DFT results

| formula | symmetry | functional | resistivity times mean free path along worst axis [×10⁻¹⁶ Ω m²] |
|---|---|---|---|
| RhCu3 | C2/m | DFT (r2SCAN) | 16.0 |